DFT results

1. K3VMo3O13·2H2O (space group C2/m): r2SCAN shifted to the HSE06 gap refractive index at long wavelengths 1.93, electronic permittivity 3.74, refractive index at 589 nm 1.99, birefringence at long wavelengths 0.035, birefringence at 589 nm 0.035, Abbe number 25